Computed values

DFT-r2SCAN gives MgCo6As3P (P-6m2) a number of electrons in occupied 3d states per Co atom of 8.0, a centre of gravity of the occupied Co 3d states with respect to the Fermi energy of -2.01 eV, a number of electrons in occupied 4s states per As atom of 1.6, a centre of gravity of the occupied As 4s states with respect to the Fermi energy of -12.34 eV, a number of electrons in occupied 4p states per As atom of 3.9 and a centre of gravity of the occupied As 4p states with respect to the Fermi energy of -4.83 eV.